{"compound": "MoSi₁₅C₁₆", "space_group": "No. 217", "method": "DFT-r2SCAN", "magnetic moment [μB per formula unit]": 0.00}
{"compound": "chalcopyrite CuAlS₂", "method": "DFT-r2SCAN", "net moment per formula unit [μB]": 0.00}
{"compound": "WVS₂Te₂", "space_group": "No. 187", "method": "PBE+D3(BJ)", "remark": "another spin order may be lower", "total spin moment per formula unit [μB]": 0.93}
{"compound": "Rb2Ni3S4", "space_group": "Fmmm", "method": "DFT-r2SCAN", "total spin moment per formula unit [μB]": 0.00}
{"compound": "Sc4Au3Al", "space_group": "R-3m", "method": "r2SCAN+rVV10", "net moment per formula unit [μB]": 0.00}
{"compound": "CoSn(PO₄)₂", "space_group": "No. 11", "method": "r2SCAN+U", "magnetic moment per formula unit [μB]": 0.00}
{"compound": "Fe₄CoGa", "space_group": "No. 123", "method": "DFT-r2SCAN", "magnetic moment per formula unit [μB]": 12.15}
{"compound": "LiBa₄BiTe₃", "space_group": "No. 57", "method": "r2SCAN+rVV10", "magnetic moment per formula unit [μB]": 0.00}